compound, symmetry, case, experiment, theory, remark, result
Rb₂KCdF₆, "P2₁/c, #14", -, -, r2SCAN, -, resistivity–mean free path product along the worst axis 56.8 ×10⁻¹⁶ Ω m²; degree of spin polarization of the current -100 %
ordered Mg₀.₄Cd₀.₆Te, "I4̄m2, #119", -, -, PBEsol, -, ΔH_f -0.55 eV per atom
Pb2NbO2(SeO3)2Cl, P21, on the r2SCAN structure, Pb2NbO2(SeO3)2Cl (monoclinic): band gap 3.67 eV, HSE06 with spin-orbit coupling, -, calculated band gap E_g 3.58 eV
wurtzite BeSe, -, conduction electrons, -, HSE06 + spin-orbit coupling, -, thermoelectric power at 600 K and a carrier density of 1e+18 cm⁻³ -696 μV/K; thermoelectric power at 600 K and a carrier density of 1e+19 cm⁻³ -498 μV/K; thermoelectric power at 600 K and a carrier density of 1e+20 cm⁻³ -308 μV/K; thermoelectric power at 600 K and a carrier density of 1e+21 cm⁻³ -141 μV/K
P63/m Si3N4(10-10) on P-3m1 Ge2Sb2Te5(0001), -, -, -, r²SCAN+rVV10, -, interfacial work of separation 0.83 J m⁻²; shortest film–substrate distance 2.10 angstrom; interface dipole barrier 1.85 eV
Pd₂In₃, "P3̄m1, #164", -, -, r2SCAN, -, volume 20.0 Å3/atom
TcCl₆, "P3̄1m, #162", -, -, LDA, -, density of states N(E) averaged over approximately E_F ± 0.2 eV 0.738 states/eV per atom; spin polarization ratio near the Fermi energy 28.75 %
RbDyO₂, "R3̄m, #166", -, -, r²SCAN shifted to the HSE06 gap, 4f levels left out, "absorption threshold for vertical transitions at α = 1 μm⁻¹ 5.27 eV; calculated optical absorption onset relative to E_g 0.20 eV; absorption threshold for vertical transitions at α = 10 μm⁻¹ 5.58 eV; linear absorption coefficient (direct transitions, 589 nm) 0.00 per μm; theoretical maximum power conversion efficiency of a 0.5 μm thick solar cell from direct absorption 0.0 %"
Pbcn MgNb2O6(100) on I41/amd TiO2(101), -, -, -, r²SCAN+rVV10 with HSE06 band edges, -, valence band offset of the film with respect to the substrate 0.211 eV; conduction band offset of the film with respect to the substrate 1.80 eV
Ag2Al2TeSe3, C2, -, -, r²SCAN+rVV10, -, hole effective mass at 29° from the normal to the bc plane 0.53 m₀; hole eff. mass (b direction) 1.2 m₀; effective mass of holes at 29° to the c-axis 1.5 m₀
CrZrTaO₆, "P4₂nm, #102", -, -, r²SCAN+U, -, abs(C_Q) for Zr 30.0 MHz; highest ν_NQR(Zr) 8.85 MHz; principal component of the electric field gradient at the tantalum site -15.6 ×10²¹ V/m²; EFG asymmetry parameter η at the Ta site 0.63; abs(C_Q) for Ta 1196 MHz; highest ν_NQR(Ta) 246 MHz
MgGeO₃, "Pbca, #61", -, -, r2SCAN, -, one-dimensional rms displacement of Mg atoms at 298 K 0.075 angstrom; one-dimensional rms displacement of Ge atoms at 298 K 0.063 angstrom; one-dimensional rms displacement of O atoms at 298 K 0.079 angstrom
Mg₈Pt₄B, "Fd3̄m, #227", -, -, r2SCAN, -, mean on-site force constant Φ_ii of Mg 79 N/m; mean on-site force constant Φ_ii of Pt 130 N/m; mean on-site force constant Φ_ii of B 153 N/m
Nb₂OF₈, "P2/c, #13", -, -, r²SCAN+rVV10 shifted to the HSE06 gap, -, "absorption threshold for vertical transitions at α = 1 μm⁻¹ 6.39 eV; calculated optical absorption onset relative to E_g 0.01 eV; absorption threshold for vertical transitions at α = 10 μm⁻¹ 6.49 eV; linear absorption coefficient (direct transitions, 589 nm) 0.00 per μm; theoretical maximum power conversion efficiency of a 0.5 μm thick solar cell from direct absorption 0.0 %"
Y₃MgAlS₇, "P6₃, #173", positive charge carriers (holes), -, r²SCAN + spin-orbit coupling, -, thermoelectric power at 600 K and a carrier density of 1e+18 cm⁻³ 629 μV/K; thermoelectric power at 600 K and a carrier density of 1e+19 cm⁻³ 432 μV/K; thermoelectric power at 600 K and a carrier density of 1e+20 cm⁻³ 243 μV/K; thermoelectric power at 600 K and a carrier density of 1e+21 cm⁻³ 83 μV/K
ordered Hf₀.₅Zr₀.₅O₂, "Pc, #7", "yttrium-for-zirconium substitution adjacent to interstitial hydrogen, compositionally ordered alloy", -, HSE06, -, magnetic moment (q = +1) 1 Bohr magnetons; magnetic moment (q = 0) 0 Bohr magnetons; magnetic moment (q = -2) 0 Bohr magnetons
Fe₃Ni₁₃, "Amm2, #38", -, -, r2SCAN, -, magnetic moment per atom 1.14 Bohr magnetons per atom
C12H8MnN8, P21, -, -, r²SCAN+rVV10, -, electron effective mass along b 16 m₀; m_e* (8° from a*) 28 m₀
C13H22N2O, P-1, -, -, r²SCAN+rVV10, -, energy above hull (E_hull) 78 meV atom⁻¹; energy of cohesion 4.52 eV per atom; density 1.28 g/cm^3
TaMo₆, "R3̄m, #166", -, -, PET-MAD-S 1.6 (machine-learned potential), -, ΔH_f -0.07 eV per atom
Hf4RhCu3, Pmmm, -, -, r2SCAN, -, volume 16.8 Å3/atom
LaRh₂Ge₂, "P4/nmm, #129", -, -, r2SCAN, "metallic, and in good metals electrons carry most of the heat", bulk/shear modulus ratio 2.85; longitudinal speed of sound 4.85 km s⁻¹; transverse sound velocity 2.37 km s⁻¹; Debye sound velocity v_D 2.66 km s⁻¹; Debye temperature 299 K; κ_min 0.76 W m⁻¹ K⁻¹
Nb₃WMo₃, "Fmm2, #42", -2.25% uniaxial deformation along [010], -, PBEsol, -, volume 16.1 Å3/atom
Sr₂CrNpS₆, "P2₁/c, #14", -, -, r2SCAN, -, ΔH_f -1.75 eV per atom
ordered Hg₀.₅Cd₀.₅Te, "P4̄m2, #115", -, -, HSE06 + spin-orbit coupling, -, intrinsic conductivity per unit relaxation time (σ/τ) at T = 300 K 0.00019 ×10¹⁸ per Ω m s; intrinsic conductivity per unit relaxation time (σ/τ) at T = 600 K 0.038 ×10¹⁸ per Ω m s; intrinsic conductivity per unit relaxation time (σ/τ) at T = 900 K 0.27 ×10¹⁸ per Ω m s
MgF₂ (100)/cubic C (110) interface, -, -, -, r²SCAN+rVV10, -, interfacial work of separation 0.234 J m⁻²; shortest film–substrate distance 2.80 angstrom
CaRu2O6, P-31m, -, -, r2SCAN, -, bulk modulus 111 GPa
smithsonite (ZnCO₃), -, zinc monovacancy, -, r²SCAN with HSE06 band edges, further charges may be stable, "PL FWHM (300 K, electron capture, initial charge -1) 0.86 eV"
Sb₂TeSe₂, "R3m, #160", "selenium-on-antimony antisite defect, 3a position (0, 0, 0), optimal growth conditions for forming this defect", -, r²SCAN+rVV10 with HSE06 band edges, -, E_form at the VBM (q = +1) 1.04 eV; E_form at the VBM (q = 0) 1.15 eV; E_form at the VBM (q = -1) 1.42 eV
Ti₄IrAu, "P4/mmm, #123", -, -, r2SCAN, -, stiffness matrix element C11 288 GPa; stiffness matrix element C12 93.1 GPa; stiffness matrix element C13 137 GPa; stiffness matrix element C33 188 GPa; stiffness matrix element C44 107 GPa; stiffness matrix element C66 72.6 GPa
RbKSr₂Bi₂, "P4mm, #99", -, -, r²SCAN shifted to the HSE06 gap + spin-orbit coupling, -, "calculated optical absorption onset relative to E_g 0.38 eV; absorption threshold for vertical transitions at α = 10 μm⁻¹ 1.92 eV; linear absorption coefficient (direct transitions, 589 nm) 14 per μm; theoretical maximum power conversion efficiency of a 0.5 μm thick solar cell from direct absorption 20.5 %"
Li₂MoO₃(TeO₃), "P2₁/c, #14", -, -, r2SCAN, -, energy separation ΔE to the next valence band 0.00 eV